Calculated properties

* C8H18N3S3V (P2_1): r2SCAN+rVV10 nearest neighbours (H–C) 1.09 Å, nearest neighbours (N–N) 1.31 Å, nearest neighbours (N–C) 1.46 Å, nearest neighbours (N–V) 1.67 Å, nearest neighbours (C–S) 1.82 Å